* LaRh2GaSi (I4mm): r2SCAN theoretical energy gap 0.00 eV